When lithium tungsten oxide-IV is calculated with r2SCAN, the mean Bader basin volume (Li) is 3.1 Å³, the mean Bader basin volume (W) is 8.9 Å³ and the mean Bader basin volume (O) is 14.2 Å³.
We ran r2SCAN on Nd₆Si₄S₁₇ (space group P1̄, No. 2) and found that its mean Bader basin volume (Nd) is 19.4 Å³, its mean Bader basin volume (Si) is 5.4 Å³ and its mean Bader basin volume (S) is 29.0 Å³.
We ran r2SCAN on NiRhPdAl (space group F4̄3m, No. 216) and found that its mean Bader basin volume (Ni) is 10.7 Å³, its mean Bader basin volume (Rh) is 18.5 Å³, its mean Bader basin volume (Pd) is 17.6 Å³ and its mean Bader basin volume (Al) is 5.7 Å³.
We ran r2SCAN on HfTi₂Pd₄As₄ (space group Pm, No. 6) and found that its mean Bader basin volume (Hf) is 13.4 Å³, its mean Bader basin volume (Ti) is 10.7 Å³, its mean Bader basin volume (Pd) is 17.9 Å³ and its mean Bader basin volume (As) is 20.4 Å³.
We ran r2SCAN+rVV10 on Cs₂LiLaAt₆ (space group Fm3̄m, No. 225) and found that its mean Bader basin volume (Cs) is 45.6 Å³, its mean Bader basin volume (Li) is 4.1 Å³, its mean Bader basin volume (La) is 23.3 Å³ and its mean Bader basin volume (At) is 59.6 Å³.
We ran r2SCAN on MoMnRhSi (space group F4̄3m, No. 216) and found that its mean Bader basin volume (Mo) is 14.7 Å³, its mean Bader basin volume (Mn) is 10.0 Å³, its mean Bader basin volume (Rh) is 16.3 Å³ and its mean Bader basin volume (Si) is 12.5 Å³.
We ran r2SCAN+U+rVV10 on In₄Ti₃Br₁₂ (space group Cm, No. 8) and found that its mean Bader basin volume (In) is 33.1 Å³, its mean Bader basin volume (Ti) is 10.7 Å³ and its mean Bader basin volume (Br) is 34.9 Å³.
We ran r2SCAN+rVV10 on SrPa₂Se₆ (space group P3̄1m, No. 162) and found that its mean Bader basin volume (Sr) is 20.9 Å³, its mean Bader basin volume (Pa) is 20.0 Å³ and its mean Bader basin volume (Se) is 37.8 Å³.
When Mg₃Ag₄Al (space group R3̄m, No. 166) is calculated with r2SCAN, the mean Bader basin volume (Mg) is 6.1 Å³, the mean Bader basin volume (Ag) is 26.9 Å³ and the mean Bader basin volume (Al) is 13.4 Å³.
When Mg3Pd3Ga8 (space group Immm) is calculated with r2SCAN, the mean Bader basin volume (Mg) is 7.1 Å³, the mean Bader basin volume (Pd) is 22.5 Å³ and the mean Bader basin volume (Ga) is 19.6 Å³.
When CaMg2Au (space group Cmcm) is calculated with r2SCAN, the mean Bader basin volume (Ca) is 16.0 Å³, the mean Bader basin volume (Mg) is 14.6 Å³ and the mean Bader basin volume (Au) is 50.1 Å³.
We ran r2SCAN+rVV10 on CsRb₃H₄ (space group I4/mmm, No. 139) and found that its mean Bader basin volume (Cs) is 41.6 Å³, its mean Bader basin volume (Rb) is 32.2 Å³ and its mean Bader basin volume (H) is 20.7 Å³.
When SrLaAuGe (space group F-43m) is calculated with r2SCAN, the mean Bader basin volume (Sr) is 18.8 Å³, the mean Bader basin volume (La) is 23.9 Å³, the mean Bader basin volume (Au) is 32.3 Å³ and the mean Bader basin volume (Ge) is 34.0 Å³.
We ran r2SCAN on Mn₃CoRh₁₂ (space group P4/mmm, No. 123) and found that its mean Bader basin volume (Mn) is 9.8 Å³, its mean Bader basin volume (Co) is 10.1 Å³ and its mean Bader basin volume (Rh) is 14.8 Å³.
When La4CoSn2 (space group P21/m) is calculated with r2SCAN, the mean Bader basin volume (La) is 27.5 Å³, the mean Bader basin volume (Co) is 21.6 Å³ and the mean Bader basin volume (Sn) is 43.4 Å³.
We ran r2SCAN+rVV10 on Na2AgPSe4 (space group I-4) and found that its mean Bader basin volume (Na) is 10.6 Å³, its mean Bader basin volume (Ag) is 24.4 Å³, its mean Bader basin volume (P) is 14.9 Å³ and its mean Bader basin volume (Se) is 34.8 Å³.
When LuPu2O4 (space group Fd-3m) is calculated with r2SCAN+U, the mean Bader basin volume (Lu) is 15.1 Å³, the mean Bader basin volume (Pu) is 19.4 Å³ and the mean Bader basin volume (O) is 15.8 Å³.
When LaCo₂Ga (space group Pmma, No. 51) is calculated with r2SCAN, the mean Bader basin volume (La) is 22.9 Å³, the mean Bader basin volume (Co) is 13.9 Å³ and the mean Bader basin volume (Ga) is 22.6 Å³.
When MnFeZn2 (space group I4/mmm) is calculated with r2SCAN, the mean Bader basin volume (Mn) is 12.2 Å³, the mean Bader basin volume (Fe) is 13.1 Å³ and the mean Bader basin volume (Zn) is 13.5 Å³.
We ran r2SCAN on Sr5Au2In (space group I4/mcm) and found that its mean Bader basin volume (Sr) is 24.9 Å³, its mean Bader basin volume (Au) is 43.0 Å³ and its mean Bader basin volume (In) is 71.2 Å³.
When Cs₃Y₃HfS₈ (space group R3̄m, No. 166) is calculated with r2SCAN+rVV10, the mean Bader basin volume (Cs) is 35.6 Å³, the mean Bader basin volume (Y) is 14.5 Å³, the mean Bader basin volume (Hf) is 12.6 Å³ and the mean Bader basin volume (S) is 32.5 Å³.
We ran r2SCAN+U on CaCu₃Ni₄O₁₂ (space group Im3̄, No. 204) and found that its mean Bader basin volume (Ca) is 10.4 Å³, its mean Bader basin volume (Cu) is 8.5 Å³, its mean Bader basin volume (Ni) is 7.1 Å³ and its mean Bader basin volume (O) is 10.0 Å³.
We ran r2SCAN+rVV10 on C₆H₁₃N₁₅O₅ (space group P1̄, No. 2) and found that its mean Bader basin volume (C) is 5.1 Å³, its mean Bader basin volume (H) is 2.8 Å³, its mean Bader basin volume (O) is 16.3 Å³ and its mean Bader basin volume (N) is 12.7 Å³.
We ran r2SCAN+rVV10 on C₃H₂CuN₇ (space group P2₁/c, No. 14) and found that its mean Bader basin volume (Cu) is 13.8 Å³, its mean Bader basin volume (C) is 7.0 Å³, its mean Bader basin volume (N) is 12.1 Å³ and its mean Bader basin volume (H) is 3.8 Å³.